Calculated properties

Formula; Space group; Functional; Remark; Result
Sc3Hf2N4; R-3m; N12; -; "unit cell volume (hexagonal axes, Z = 3) 336.7 Å³; volume per atom 12.47 Å³"
Mn₂P₂Sr; P-3m1; MS0; doubtful; "unit cell volume 96.24 Å³; number of atoms in the cell 5"
Cl₄Rb₂Sn; C2/m; WC; -; unit cell volume (Z = 2) 439.1 Å³
NaFePdF6; R3; r2SCAN+rVV10; -; "unit cell volume (hexagonal axes) 366.4 Å³; number of atoms in the cell 27"
HfMoN₃Zr; P-3m1; PET-OMat-S (machine-learned potential); -; unit cell volume (Z = 2) 135.5 Å³
Hg₃MgTe₄; P-43m; PBEsol; -; "unit cell volume 273.9 Å³; number of atoms in the cell 8"
WC; P63mc; PBE; -; unit cell volume (4 atoms) 50.82 Å³
CuZn; R-3m; PET-OMAD-S (machine-learned potential); -; unit cell volume (hexagonal axes, Z = 3) 74.03 Å³
Hf₅In₄Rh₂; Pbam; r2SCAN; -; "unit cell volume 441.3 Å³; number of formula units Z 2"
BaO₃Ti; P2₁/m; PBEsol; -; "unit cell volume 188.1 Å³; number of formula units Z 2"
CdCu₂Te₅Y₂; R3m; r2SCAN; -; "unit cell volume (hexagonal axes) 887.1 Å³; number of atoms in the cell 30; volume per atom 29.57 Å³"
Mo₂S₂Se₄Ti; P3m1; rev-vdW-DF2; -; "unit cell volume 184.1 Å³; number of formula units Z 1"